Calculated properties

Cu2ZnSiS2Te2 (space group C2) by hybrid DFT (HSE06) -> lowest photon energy hν with α ≥ 10 μm⁻¹ 2.687 eV, reflectance at 589 nm 26.83 %, n(589 nm) 3.145, imaginary refractive index (589 nm) 0.116, n(193 nm) 2.239, imaginary refractive index (193 nm) 1.903